DFT results

YBaCuFeO5 in P4mm / DFT-PBEsol (remark: other calculations of this phase find no net moment) / total magnetic moment 4.37 μB per formula unit
Zr3TiO in Pm-3m / DFT-r2SCAN / total magnetic moment 0.00 μB per formula unit